Formula	Space group	Case	Theory	Remark	Result	lab value
RbPbIrH6	P3m1	on the lattice of KPbIrH6	DFT (PBEsol)	without LO-TO splitting	highest optical phonon frequency at Γ 2044 cm^-1	-
β-Si₃N₄	-	Mg–O defect pair (MgSi–ON)	HSE06 hybrid DFT	the host may rearrange around Mg_Si–O_N(-3)	total magnetic moment in charge state -3 0 μ_B	-
sulvanite-type Cu₃NbS₄	-	S vacancy defect (VS)	DD-RSH-CAM	-	(+1/0) CTL above the VBM 1.32 eV; (+1/0) CTL below the CBM 1.90 eV; (0/−1) CTL above the VBM 3.07 eV; (0/−1) CTL below the CBM 0.15 eV	-
defect chalcopyrite CdIn₂Te₄	-	-	HSE06 with spin-orbit coupling where it matters, over all directions	-	electron effective mass m* 0.14 m0	electron mass = 0.15 m_e (approximate, thermoelectric power)
SrBi₂Ta₂O₉	No. 41	-	r2SCAN meta-GGA	-	avg. Bader charge (Sr) 1.64 e; avg. Bader charge (Bi) 1.97 e; avg. Bader charge (Ta) 3.03 e; avg. Bader charge (O) -1.29 e	-
monoclinic HfO2	P21/c	N on O's site next to Y on Hf's site	PBE0	the host may rearrange around N_O–Y_Hf(+2); the host may rearrange around N_O–Y_Hf(+1)	(+2/+1) CTL above the VBM 2.04 eV	-
CdGeN₂	No. 122	-	r2SCAN meta-GGA	-	αe 0.401; binding energy of the electron polaron 29 meV; electron polaron effective mass 0.16 m0; averaged LO-phonon energy ELO 71 meV	-
CaGa2As2	R-3m	-	PET-OMAD-S (machine-learned potential)	-	second-order elastic constant C44 36.20 GPa; Poisson's ratio (Voigt–Reuss–Hill average) 0.232; longitudinal acoustic velocity (polycrystalline average) 4.720 km s⁻¹; S-wave velocity of the polycrystalline material 2.787 km s⁻¹; θD from elastic constants 325.2 K	-